Simulation summary

compound; space group; theory; result
ordered LiBaSb0.5P0.5; P-6m2, no. 187; r2SCAN+rVV10; "distance between the nearest lithium and phosphorus atoms 2.72 angstrom; distance between the nearest lithium and antimony atoms 2.72 angstrom; distance between the nearest barium and phosphorus atoms 3.44 angstrom"
Ba3Y2O5Cl2; I4/mmm; r2SCAN; "distance between the nearest yttrium and oxygen atoms 2.13 angstrom; distance between the nearest barium and oxygen atoms 2.74 angstrom; distance between the nearest yttrium and chlorine atoms 2.99 angstrom"
Er2ReB6; Pbam, no. 55; r2SCAN; "NN B–B separation 1.73 angstrom; distance between the nearest rhenium and boron atoms 2.34 angstrom; distance between the nearest erbium and boron atoms 2.58 angstrom"
Ag6AuSn; P-6m2, no. 187; r2SCAN; "NN Ag–Ag separation 2.90 angstrom; distance between the nearest silver and gold atoms 2.94 angstrom; distance between the nearest silver and tin atoms 2.94 angstrom"
TiIrZn3; P21/m, no. 11; r2SCAN; "NN Zn–Zn separation 2.45 angstrom; distance between the nearest titanium and iridium atoms 2.48 angstrom; distance between the nearest iridium and zinc atoms 2.60 angstrom"
YbPtP; P-6m2, no. 187; r2SCAN; "distance between the nearest platinum and phosphorus atoms 2.35 angstrom; distance between the nearest ytterbium and platinum atoms 3.08 angstrom"
Sr5Mg4Ga; P4/mmm, no. 123; r2SCAN; "distance between the nearest strontium and gallium atoms 3.41 angstrom; distance between the nearest strontium and magnesium atoms 3.61 angstrom"
Fe3CuSb12; R-3; r2SCAN; "distance between the nearest iron and antimony atoms 2.53 angstrom; distance between the nearest copper and antimony atoms 2.65 angstrom"
C6H17NO2P2; P-1, no. 2; r2SCAN+rVV10; "distance between the nearest hydrogen and nitrogen atoms 1.02 angstrom; distance between the nearest carbon and hydrogen atoms 1.09 angstrom; distance between the nearest phosphorus and oxygen atoms 1.50 angstrom"
TiV4W3; P4/mmm; r2SCAN; "distance between the nearest vanadium and tungsten atoms 2.65 angstrom; distance between the nearest titanium and vanadium atoms 2.68 angstrom"
Hf2Co3Pt3; Pmmm, no. 47; r2SCAN; "distance between the nearest hafnium and cobalt atoms 2.68 angstrom; distance between the nearest cobalt and platinum atoms 2.70 angstrom"
LuSc2N3; P-3m1, no. 164; r2SCAN; "distance between the nearest scandium and nitrogen atoms 2.27 angstrom; distance between the nearest lutetium and nitrogen atoms 2.33 angstrom"
Sr2CoAsN; P4/mmm, no. 123; r2SCAN; "distance between the nearest cobalt and nitrogen atoms 1.78 angstrom; distance between the nearest strontium and nitrogen atoms 2.74 angstrom; distance between the nearest strontium and arsenic atoms 3.27 angstrom"
AcGaIO6; P312, no. 149; r2SCAN; "distance between the nearest gallium and oxygen atoms 1.99 angstrom; distance between the nearest iodine and oxygen atoms 2.00 angstrom; distance between the nearest actinium and oxygen atoms 2.55 angstrom"
CaCrO(AsO4); P212121, no. 19; r2SCAN+U; "distance between the nearest arsenic and oxygen atoms 1.68 angstrom; distance between the nearest chromium and oxygen atoms 1.93 angstrom; distance between the nearest calcium and oxygen atoms 2.26 angstrom"
C6H14Cl6N2Pt; R-3m, no. 166; r2SCAN+rVV10; "distance between the nearest nitrogen and hydrogen atoms 1.03 angstrom; distance between the nearest hydrogen and carbon atoms 1.09 angstrom; distance between the nearest platinum and chlorine atoms 2.33 angstrom"